Computed values

When Sm2O2Te(103) (I4/mmm) covered by ZnSe(110) (F-43m) is calculated with r2SCAN+rVV10, the work of separation W_sep is 0.583 J/m^2, the minimum interfacial distance is 2.04 Å and the potential step due to the interface dipole is 1.31 eV.
When Cu2ZnSnSe4(100) (I-4) covered by NbRh3(100) (Pm-3m) is calculated with r2SCAN+rVV10 (remark: this method failed a lab check: work of separation), the work of separation W_sep is 2.70 J/m^2.
We ran r2SCAN+rVV10 on RbDyS2(10-11) (R-3m) covered by ScPt3(100) (Pm-3m) (remark: this method failed a lab check: work of separation) and found that its work of separation W_sep is 1.12 J/m^2.
We ran r2SCAN+rVV10 on ZnCl2(110) (Pna2_1) covered by Sc2C(0001) (P-3m1), fit 3 (remark: this method failed a lab check: work of separation) and found that its work of separation W_sep is 2.46 J/m^2.
We ran r2SCAN+rVV10 on BaZnOS(010) (Cmcm) covered by TiN(100) (Fm-3m) (remark: this method failed a lab check: work of separation) and found that its work of separation W_sep is 0.550 J/m^2.
When GaN(11-20) (P6_3mc) covered by TaS2(0001) (P6_3/mmc) is calculated with r2SCAN+rVV10 (remark: this method failed a lab check: work of separation), the work of separation W_sep is 0.422 J/m^2.
We ran r2SCAN+rVV10 on Cr(110) on W2C(101) (ζ-Fe2N structure) and found that its work of separation W_sep is 4.30 J/m^2, its adhesion work (no more than twice the surface energy of the metal) is 4.30 J/m^2, its contact angle θ is 68 ° and its interfacial distance is 1.38 Å.
When Cu2CdSiS4(010) (Pmn2_1) covered by Ba3P4(010) (Fdd2) is calculated with r2SCAN+rVV10, the work of separation W_sep is 0.668 J/m^2, the minimum interfacial distance is 2.22 Å and the potential step due to the interface dipole is -1.04 eV.
We ran r2SCAN+rVV10 on Mn3Ga(112) (I4/mmm) covered by FeSn2(110) (I4/mcm) and found that its work of separation W_sep is 2.03 J/m^2, its minimum interfacial distance is 2.59 Å and its contact potential is -0.15 eV.
We ran r2SCAN+rVV10 on Li2O(111) (Fm-3m) covered by CuAl(001) (C2/m) (remark: this method failed a lab check: work of separation) and found that its work of separation W_sep is 0.913 J/m^2.
We ran r2SCAN+rVV10 on AgGaS2(101) (I-42d) covered by CuAlTe2(001) (I-42d) and found that its work of separation W_sep is 0.675 J/m^2, its minimum interfacial distance is 2.32 Å and its potential step due to the interface dipole is 0.698 eV.
When a Sn(100)/SnO2-terminated BaSnO3(001) (cubic perovskite type) stack is calculated with r2SCAN+rVV10 (remark: this method failed a lab check: a work of adhesion's change between two substrates), the work of separation W_sep is 1.03 J/m^2, the adhesion work (no more than twice the surface energy of the metal) is 1.03 J/m^2 and the contact angle θ is 43 °.